triclinic rubidium bismuth mercury bromide RbBiHg$_2$Br$_8$ [P$\bar{1}$] by r2SCAN+rVV10 => average partial charge on rubidium by Bader partitioning 0.87 e, average partial charge on bismuth by Bader partitioning 1.52 e, average partial charge on mercury by Bader partitioning 0.73 e, average partial charge on bromine by Bader partitioning -0.48 e